Pt3InGe5 (space group Imm2), (101) facet by r²SCAN => surface energy σ 0.7 J m-2